| Compound | Space group | Theory | Result |
|---|---|---|---|
| rhombohedral Ba2LaSbO6 | R-3 | r²SCAN | unit cell volume (hexagonal axes, 30 atoms) 484.8 Å³; volume per atom 16.16 Å³ |
| triclinic Ag5Cd2 | P-1 | PBEsol | volume of the unit cell (7 atoms) 122.3 Å³; volume per atom 17.47 Å³ |
| fluorite-type silica | Fm-3m | r²SCAN | unit cell volume (12 atoms) 93.04 Å³ |
| NaPO2 | Imm2 | PBEsol | unit-cell volume (8 atoms) 122.9 Å³ |
| Chevrel-phase HgMo6Se8 | - | r²SCAN | unit-cell volume (hexagonal axes) 970.2 Å³; number of formula units Z 3 |
| NbRu3O8 | R-3 | MACE-MPA-0 (machine-learned potential) | conventional cell volume (hexagonal axes) 372.6 Å³; number of atoms in the cell 36 |
| trigonal HfSiC2 | P3m1 | SevenNet-0 (machine-learned potential) | unit cell volume (Z = 1) 51.61 Å³; volume per atom 12.90 Å³ |
| hexagonal In2GaAlO6 | P-6m2 | PBE | cell volume V (10 atoms) 117.4 Å³; volume per atom 11.74 Å³ |
| monoclinic Na2PbI4 | P2/m | PBEsol | cell volume (Z = 1) 264.4 Å³; volume per atom 37.77 Å³ |
| orthorhombic Rb2NbF4 | Fmmm | r²SCAN | unit cell volume 513.9 Å³; number of formula units Z 4 |
| trigonal VTa3CN3 | P3m1 | vdW-DF2 | volume of the conventional unit cell 89.74 Å³; number of formula units Z 1; volume per atom 11.22 Å³ |
| Ca2Al2O5 | Ima2 | r²SCAN | volume of the unit cell (36 atoms) 406.1 Å³ |
| Zn7S4Se3 | R3m | Stillinger-Weber (force field) | cell volume V (hexagonal axes, Z = 3) 885.3 Å³ |
| monoclinic CuCo2BiO4 | C2/m | LDA | unit cell volume 175.2 Å³; number of atoms in the cell 16 |
| orthorhombic Rb4AuI2Cl | Cmmm | PBEsol | conventional cell volume 703.0 Å³; number of atoms in the cell 16 |
| tetragonal NdIrInAl4 | P4/mmm | PBEsol | conventional cell volume (7 atoms) 133.5 Å³ |
| triclinic Ca2Fe3O8 | P-1 | r2SCAN+U | volume of the unit cell (Z = 1) 157.2 Å³ |
| rhombohedral Tl3Pu3HfTe8 | R-3m | r2SCAN+rVV10 | unit cell volume (hexagonal axes) 1643 Å³; number of formula units Z 3 |
| orthorhombic CsPbI2Cl | Pmn21 | r²SCAN | conventional cell volume (Z = 4) 847.8 Å³ |
| orthorhombic RaUSi2O8 | Cmcm | r²SCAN | volume of the conventional unit cell 730.6 Å³; number of formula units Z 4 |
| AgPd5Al4 | P4/mmm | LDA | conventional cell volume 140.3 Å³; number of formula units Z 1 |
| tetragonal europium diselenide (EuSe2) | P4/nmm | r²SCAN | unit cell volume 147.3 Å³; number of formula units Z 2 |
| LiBeH3 | P-1 | r²SCAN | cell volume V (Z = 2) 100.1 Å³ |
| Mo5S3Se7 | Cm | rVV10 | conventional cell volume (30 atoms) 614.7 Å³ |
| orthorhombic Hf3CO2 | Immm | HSE06 | cell volume V 144.8 Å³; number of atoms in the cell 12; volume per atom 12.07 Å³ |
| monoclinic Li3SmHo2S6 | C2/m | r²SCAN | unit cell volume 493.9 Å³; number of atoms in the cell 24; volume per atom 20.58 Å³ |
| BaZrPI | R3m | MS0 | unit-cell volume (hexagonal axes, 12 atoms) 355.0 Å³ |
| tetragonal Y2ZrCo2 | P4/mbm | r²SCAN | conventional cell volume (Z = 2) 206.0 Å³; volume per atom 20.60 Å³ |
| tetragonal CsAl2OF5 | I41md | HSE06 | unit cell volume 472.7 Å³; number of formula units Z 4 |
| orthorhombic Sn2Ge3S5 | Immm | MS-B86bl | unit cell volume 436.1 Å³; number of atoms in the cell 20 |
| orthorhombic Mg3InTe4 | Cmmm | PET-OMat-S (machine-learned potential) | cell volume 446.4 Å³; number of atoms in the cell 16 |
| cubic cobalt (Co) | Fm-3m | r²SCAN | conventional cell volume (4 atoms) 43.38 Å³ |